Simulation summary

C14H4N4O2S2 (space group P21/c, No. 14) by r2SCAN with spin–orbit coupling -> spin-splitting energy ΔE (VB) 0.00 meV, valence-band spin-splitting constant 0.00 eV Å, conduction band spin-splitting energy 0.00 meV, spin-splitting coefficient α for conduction electrons 0.00 eV Å
LaPd2H3 (space group Cc, No. 9) by r2SCAN with spin–orbit coupling -> spin-splitting energy ΔE (VB) 11 meV, conduction band spin-splitting energy 32 meV
Li3RuH7 (space group P42/mnm, No. 136) by r2SCAN with spin–orbit coupling -> spin-splitting energy ΔE (VB) 0.00 meV, valence-band spin-splitting constant 0.00 eV Å, conduction band spin-splitting energy 0.00 meV, spin-splitting coefficient α for conduction electrons 0.00 eV Å
CsNaPtP2 (space group Cmcm) by r2SCAN with spin–orbit coupling -> spin-splitting energy ΔE (VB) 0.00 meV, valence-band spin-splitting constant 0.00 eV Å, conduction band spin-splitting energy 0.00 meV, spin-splitting coefficient α for conduction electrons 0.00 eV Å
C3H6N4O3 (space group C2/c, No. 15) by r2SCAN with spin–orbit coupling -> spin-splitting energy ΔE (VB) 0.00 meV, valence-band spin-splitting constant 0.00 eV Å, conduction band spin-splitting energy 0.00 meV, spin-splitting coefficient α for conduction electrons 0.00 eV Å
Ba2ZnSc(BO3)3 (space group P-1, No. 2) by r2SCAN with spin–orbit coupling -> spin-splitting energy ΔE (VB) 0.00 meV, valence-band spin-splitting constant 0.00 eV Å, conduction band spin-splitting energy 0.00 meV, spin-splitting coefficient α for conduction electrons 0.00 eV Å
Ca2SiO4 (space group C2/c) by r2SCAN with spin–orbit coupling -> spin-splitting energy ΔE (VB) 0.00 meV, valence-band spin-splitting constant 0.00 eV Å, conduction band spin-splitting energy 0.00 meV, spin-splitting coefficient α for conduction electrons 0.00 eV Å
K2Cu2ThSe4 (space group C2/m) by r2SCAN with spin–orbit coupling -> spin-splitting energy ΔE (VB) 0.00 meV, valence-band spin-splitting constant 0.00 eV Å, conduction band spin-splitting energy 0.00 meV, spin-splitting coefficient α for conduction electrons 0.00 eV Å